Simulation summary

At the DFT-LDA level, TaSe2 (space group P63/mmc) shows a volume of the conventional unit cell of 124.9 Å³, a number of atoms in the cell of 6 and a volume per atom of 20.82 Å³.
According to MACE-MPA-0 (machine-learned potential), Na2Li4W3O12 (space group P-1) has a conventional cell volume (42 atoms) of 674.0 Å³.
At the r²SCAN level, RuCuPtAl (space group F4̄3m, no. 216) shows a volume of the conventional unit cell (Z = 4) of 223.1 Å³.
At the GGA-PBEsol level, KLiTa2O6 (space group R3) shows a volume of the conventional unit cell (hexagonal axes) of 369.5 Å³ and a number of formula units Z of 3.
At the GGA-PBE level, MgZn₇S₈ (space group P3m1, no. 156) shows a cell volume V of 328.9 Å³ and a number of atoms in the cell of 16.
At the PET-MAD-S 1.6 (machine-learned potential) level, NaY₂ScS₄ (space group C2/m, no. 12) shows a cell volume V of 327.6 Å³ and a number of atoms in the cell of 16.
At the r²SCAN level, SnB2MoO6 (space group R-3) shows a volume of the conventional unit cell (hexagonal axes, Z = 3) of 345.9 Å³ and a volume per atom of 11.53 Å³.
According to r²SCAN+SOC, indium (space group I4/mmm, no. 139) has a unit-cell volume (2 atoms) of 52.50 Å³.
At the HSE level, Cd₃Zn₅S₄Se₄ (space group P3m1, no. 156) shows a unit cell volume of 377.2 Å³, a number of formula units Z of 1 and a volume per atom of 23.57 Å³.
At the DFT-LDA level, KScS₂ (space group P3̄m1, no. 164) shows a cell volume V (4 atoms) of 86.46 Å³.
At the r²SCAN+D3(BJ) level, AgAu₃TeSe (space group Cm, no. 8) shows a cell volume V of 304.3 Å³ and a number of atoms in the cell of 12.
According to r²SCAN, Ca₅La (space group P4/mmm, no. 123) has a volume of the unit cell of 255.5 Å³ and a number of atoms in the cell of 6.